Within r2SCAN+rVV10, NaSbSe2 (Fd-3m) is found to have a conventional cell volume of 1613 Å³, a number of atoms in the cell of 64 and a volume per atom of 25.21 Å³. BC8 C was studied in LDA, where its unit cell volume (16 atoms) equals 86.52 Å³. YZrIrO6 (P21/c) was studied in HSE06, where its unit cell volume equals 425.9 Å³ and its number of atoms in the cell equals 36. Ge7Si (No. 8) was studied in Tersoff (force field), where its volume of the conventional unit cell equals 356.4 Å³ and its number of formula units Z equals 2. Within r2SCAN, Ag3Au3Cu (No. 44) is found to have a unit cell volume of 232.7 Å³, a number of formula units Z of 2 and a volume per atom of 16.62 Å³. Within PET-OMat-S (machine-learned potential), WNb2C2Si (No. 194) is found to have a volume of the unit cell (12 atoms) of 154.6 Å³ and a volume per atom of 12.88 Å³. Cs2CaZn2S4 (No. 12) was studied in WC, where its unit cell volume (18 atoms) equals 461.4 Å³. FeSb3 skutterudite was studied in PBEsol, where its cell volume V (32 atoms) equals 740.0 Å³. ZrSi2-type HfSi2 was studied in PET-OMat-S (machine-learned potential), where its unit cell volume (12 atoms) equals 197.1 Å³. Rb2CuZn2Ga2AlS8 (Cc) was studied in r2SCAN, where its volume of the conventional unit cell (128 atoms) equals 2912 Å³ and its volume per atom equals 22.75 Å³. In3AlGa2N6 (No. 157) was studied in r2SCAN, where its volume of the conventional unit cell (12 atoms) equals 159.7 Å³. Within PBEsol, Na5Ir2(HF2)F10 (No. 5) is found to have a cell volume of 535.6 Å³, a number of atoms in the cell of 40 and a volume per atom of 13.39 Å³.